DFT results

DFT (PBEsol) gives Zn4SeS3Br4 (P1) a lowest optical-branch frequency at the BZ center (negative for an imaginary mode) of 37.67 cm⁻¹, an average electronic part of the relative permittivity of 5.420 and a directionally averaged long-wavelength refractive index of 2.328.
r²SCAN+rVV10 predicts that amorphous (Al2O3)0.626(ZrO2)0.374 (remark: a learned potential made the glass; this method failed its lab check; its conductivities tend to be low) has a thermal conductivity at 100 K from Allen-Feldman theory of 0.498 W/(m·K), a thermal conductivity at 150 K from Allen-Feldman theory of 0.774 W/(m·K), a thermal conductivity at 200 K from Allen-Feldman theory of 0.988 W/(m·K), a thermal conductivity at 250 K from Allen-Feldman theory of 1.15 W/(m·K), a thermal conductivity at 400 K from Allen-Feldman theory of 1.42 W/(m·K) and a thermal conductivity at 500 K from Allen-Feldman theory of 1.50 W/(m·K).
r2SCAN meta-GGA predicts that CuScSe2SnTe (No. 63) has a Fermi-level DOS including spin-orbit effects of 0.009 per eV per atom.
HSE06 + SOC gives hole-type charge carriers in BaMg2O8P2 (No. 148) a Seebeck coefficient at 900 K and a carrier concentration of 1e+18 cm⁻³ of 840 μV/K, a Seebeck coefficient at 900 K and a carrier concentration of 1e+19 cm⁻³ of 641 μV/K, a Seebeck coefficient at 900 K and a carrier concentration of 1e+20 cm⁻³ of 443 μV/K and a Seebeck coefficient at 900 K and a carrier concentration of 1e+21 cm⁻³ of 246 μV/K.
r²SCAN+rVV10 predicts that As3BiIn4 (No. 215) has a density of 6.10 g cm⁻³, an E_coh per atom of 3.03 eV atom⁻¹ and a density of states at the Fermi level of 0.00 per eV per atom.
r2SCAN meta-GGA predicts that La4O3N (Cmmm) (remark: metallic, and in good metals electrons carry most of the heat) has a K/μ of 1.97, a longitudinal sound velocity of 5.50 km/s, a S-wave velocity VS of 3.02 km/s, a Debye-averaged speed of sound of 3.37 km/s, a Debye temp. of 387 K and a κL,min of 0.96 W/(m·K).
r²SCANh gives K2Mg(CO3)2 (R-3m) a calculated band gap of 5.96 eV.
r2SCAN meta-GGA gives BaMn2Sn2 (No. 139) a minimum manganese–tin bond distance d_min of 2.79 Å and a minimum barium–tin bond distance d_min of 3.68 Å.
r2SCAN meta-GGA gives Mn3Nb2Zr (No. 123) a saturation magnetisation μ_0M_s of 0.56 T and an electron spin polarisation at εF of -33 %.
r2SCAN meta-GGA gives YbBO3 (ytterbium borate) (No. 167) (temperature: 300 K) a median phonon MFP for thermal transport of 29 nm, a median group velocity of heat-carrying phonons of 2.8 km/s and a median relaxation time τ of the heat carriers of 9.2 ps.
SevenNet-0 (machine-learned potential) gives AuCdCu2Sc4 (No. 166) a bulk elastic modulus of 85 GPa.
DFT (PBEsol) predicts that B4RhY (No. 55) has a ħω_max of 110 meV.
r²SCAN+rVV10 with HSE06 band edges predicts that R-3m CaCN2(01-12) on Cmcm Ta3N5(001) has an Ev(CaCN2) - Ev(Ta3N5) of -1.13 eV and an Ec(CaCN2) - Ec(Ta3N5) of 1.49 eV.
r²SCAN+rVV10 gives AmFrHgSe3 (No. 63) a saturation magnetisation μ_0M_s of 0.36 T and an electron spin polarisation at εF of 100 %.
r2SCAN meta-GGA gives Hf5RuRh4 (P4/mmm) a DOS(EF) of 0.78 per eV per atom.
r2SCAN meta-GGA predicts that WZr2 (No. 12) has a DOS within ~0.2 eV of EF of 1.217 states/eV per atom.
r2SCAN meta-GGA gives an interstitial Li atom neighboring a Be-for-Ga substitution in alpha-gallium(III) nitride an E_bind (Be_Ga (q = -1) + Li_i (q = +1) → (Be_Ga–Li_i) (q = 0), positive = bound) of 0.84 eV.
r²SCAN+rVV10 gives O13P4W (No. 2) an E_hull of 75 meV per atom, an E_coh per atom of 5.48 eV atom⁻¹, a density of 3.78 g cm⁻³ and an E_form (SOC) of -2.165 eV atom⁻¹.
r2SCAN meta-GGA gives the Al 2p core level of Fe3Al2Si4 (Cmcm) (reference: aluminium, in space group 225) a Fermi-level-referenced binding energy (BE) of 72.69 eV, a XPS chemical shift of -0.01 eV, a ΔBE (initial-state contribution) of -0.44 eV and a core-level shift due to final-state effects of 0.43 eV.
r²SCAN+rVV10 gives AgCuGe2Te4 (No. 42) a DOS(EF) of 0.23 per eV per atom.
r2SCAN meta-GGA gives Eu2O5Ti (No. 62) a depth of the other spin channel's band edge below the valence band maximum of 0.89 eV and an E_CBM(opposite spin) − E_CBM of 2.73 eV.
r2SCAN meta-GGA predicts that Al4Cu2NiPt (No. 42) has a cell volume per atom of 13.0 A^3/atom.
HSE06 hybrid DFT predicts that Ba2CoLa2O12W2 (No. 166) has a calculated smallest valence-to-conduction band separation at the same k-point of 3.27 eV and a calculated band gap including spin-orbit coupling of 3.09 eV.
r2SCAN meta-GGA predicts that Ir4Mg3Ta (No. 123) has a formation energy from the elements of -0.62 eV atom⁻¹.